DFT results

compound & space group & theory & result \\
\hline
spinel ZnNi2O4 & - & DFT (LDA) & unit-cell volume (Z = 8) 525.4 Å³ \\
ZrReN2 & Pnma & DFT-PBEsol & unit-cell volume (Z = 4) 170.7 Å³; volume per atom 10.67 Å³ \\
CaTh2N3 & P-3m1 & r2SCAN+rVV10 & unit cell volume (6 atoms) 101.0 Å³ \\
Ag3GeTe4 & I-42m & r2SCAN+rVV10 & unit-cell volume 488.5 Å³; number of atoms in the cell 16 \\
GdYIn2Al4 & P4/mmm & DFT-r2SCAN & unit-cell volume 168.1 Å³; number of atoms in the cell 8 \\
VCoRh & Cm & DFT-r2SCAN & cell volume V 150.7 Å³; number of formula units Z 4 \\
Mn4Co8SnPb3 & Pm-3m & DFT-PBEsol & cell volume (16 atoms) 213.9 Å³; volume per atom 13.37 Å³ \\
EuBrCl & Pnma & DFT-r2SCAN & unit cell volume (Z = 4) 322.6 Å³ \\
TiSnPtS6 & R3 & r2SCAN+D3(BJ) & cell volume V (hexagonal axes) 559.4 Å³; number of formula units Z 3; volume per atom 20.72 Å³ \\
CaSe2 & C2/m & SCAN+rVV10 & volume of the conventional unit cell 175.7 Å³; number of atoms in the cell 6 \\
Sr5Ti5O13 & P-1 & DFT-r2SCAN & volume of the conventional unit cell (Z = 1) 300.4 Å³ \\
NbPtGe & P63mc & DFT-HSE06 & unit-cell volume (Z = 2) 96.03 Å³; volume per atom 16.01 Å³ \\
Sc3PdC4 & Immm & DFT-r2SCAN & unit cell volume (16 atoms) 188.2 Å³ \\
V2WC2 & R3m & DFT-PBEsol & unit-cell volume (hexagonal axes) 155.4 Å³; number of atoms in the cell 15 \\
NbPt2 & Fd-3m & MACE-MPA-0 (machine-learned potential) & unit-cell volume (Z = 8) 404.4 Å³ \\
M'-type YTaO4 & - & r2SCAN+D4 & conventional cell volume (12 atoms) 146.2 Å³; volume per atom 12.18 Å³ \\
beta′-MoO3 & P21/c & DFT-PBEsol & unit-cell volume 434.7 Å³; number of atoms in the cell 32 \\
Ga2SiTe & I-42d & DFT-r2SCAN & cell volume V (16 atoms) 412.8 Å³ \\
LuAgOS & I-4m2 & DFT-PBEsol & volume of the conventional unit cell (16 atoms) 269.3 Å³ \\
ScAgZn2 & F-43m & DFT-PBEsol & cell volume V 259.0 Å³; number of atoms in the cell 16 \\
B1 HfC & - & SCAN & volume of the unit cell (8 atoms) 98.24 Å³ \\
TiNb2C & Cmmm & r2SCAN+rVV10 & unit cell volume (8 atoms) 120.1 Å³ \\
KMnMo2O8 & P-1 & r2SCAN+U & cell volume 196.3 Å³; number of formula units Z 1; volume per atom 16.36 Å³ \\
Sc2Co2Si & Immm & DFT-PBEsol & unit-cell volume (Z = 2) 147.0 Å³; volume per atom 14.70 Å³ \\
BaTiPoO6 & P-31c & DFT-r2SCAN & unit-cell volume 287.5 Å³; number of formula units Z 2 \\
MoMn2B4 & Immm & DFT-PBE & volume of the conventional unit cell 119.1 Å³; number of atoms in the cell 14; volume per atom 8.510 Å³ \\
LaGeO2Br & I4mm & DFT-r2SCAN & conventional cell volume (Z = 2) 194.9 Å³ \\
CaIn2PbCl6 & R3 & DFT-r2SCAN & unit-cell volume (hexagonal axes) 956.9 Å³; number of formula units Z 3; volume per atom 31.90 Å³ \\
Hf5Co2Ni10 & Imm2 & DFT-r2SCAN & conventional cell volume 469.9 Å³; number of atoms in the cell 34; volume per atom 13.82 Å³ \\
SnZn4SeTe4 & R3m & DFT (LDA) & volume of the unit cell (hexagonal axes, 30 atoms) 738.4 Å³ \\
Mn2Ru3Pt2Ni3 & P4/mmm & DFT-PBEsol & cell volume V 125.7 Å³; number of atoms in the cell 10 \\
D022 VAl3 & I4/mmm & DFT-PBEsol & unit cell volume 115.2 Å³; number of formula units Z 2 \\